Calculated properties

RbSbF3Br [P-1], (010) surface, 6.8 Å film by SOGGA → surface electron affinity 2.10 eV